DFT results

Crystal	Symmetry	Functional	Lifetime of electrons at 2 eV by G0W0 from PBEsol [fs]	Inelastic mean free path of electrons at 2 eV by G0W0 from PBEsol [nm]	Inelastic mean free path of electrons at 5 eV by G0W0 from PBEsol [nm]	Lifetime of holes at 2 eV by G0W0 from PBEsol [fs]	Inelastic mean free path of holes at 2 eV by G0W0 from PBEsol [nm]	Ratio of majority to minority electrons' paths at 2 eV by G0W0 from PBEsol
CoPt₂	I4₁/amd	G0W0@PBEsol	2.6	2.5	1.8	2.3	0.6	4.7